[r²SCAN+rVV10] C12H36Cl2P4W (I-42m): volume of the unit cell = 1047 Å³, number of formula units Z = 2